[r2SCAN+rVV10] a-C:H (44 at.% H, density 2.476 g/cm³) (remark: a learned potential made the glass; the glass is under strong stress): p = 32.0 GPa
[r2SCAN+rVV10] a-C:H (27 at.% H, density 2.692 g/cm³) (remark: a learned potential made the glass; the glass is under strong stress): p = 18.3 GPa